DFT results

1. Cu2Ge (Pnma): SevenNet-l3i5 (machine-learned potential) (remark: doubtful: it relaxed to a cell whose proportions differ from the given one's by over 8%) energy difference ΔE with respect to the Fm-3m phase -96.53 meV/atom